With r2SCAN+rVV10, we obtain for P4/nmm HfSiS(001) on top of F-43m BeSe(110) a minimum interfacial distance of 2.15 Å and an interfacial dipole energy of -0.215 eV.
Calculations on an As-for-Ga substitution in beta-Ga2O3 in C2/m, #12 (4i position, fractional coordinates 0.34, 0, 0.19) with DFT-HSE06 (remark: further charges may be stable) yield a (2+/0) transition level above the valence band of 2.91 eV and a (2+/0) transition level below the conduction band of 1.30 eV.